Calculated properties

Hf2N6Ti3V (space group #6), N-site O (next to 2 Hf, 2 Ti and 2 V), 1 in 12 / DFT-PBEsol (remark: doubtful) / degree of spin polarisation around EF 1.71 %
Al4Co3Cu (space group #123), Al-site Ge (13-fold site), 1 in 16 / DFT-r2SCAN / degree of spin polarisation around EF 2.51 % / maximum local spin moment 0.711 Bohr magnetons
AuCu4Er (space group #216) / DFT-PBEsol / degree of spin polarisation around EF -58.68 % / maximum local spin moment 2.594 Bohr magnetons